First-principles data

When Ag6Au2TeSe3 (R3) is calculated with HSE06, the cell volume (hexagonal axes) is 842.9 Å³, the number of formula units Z is 3 and the volume per atom is 23.41 Å³.

We ran PBEsol on RuIr (C2/m) and found that its cell volume V is 109.6 Å³ and its number of formula units Z is 4.

We ran MACE-MPA-0+D3(BJ) (machine-learned potential) on Mg2SrO3 (Immm) and found that its volume of the unit cell (12 atoms) is 146.7 Å³.

When Cu2AlTeSe2 (Cmc21) is calculated with r2SCAN+D3(BJ), the cell volume V (24 atoms) is 540.9 Å³ and the volume per atom is 22.54 Å³.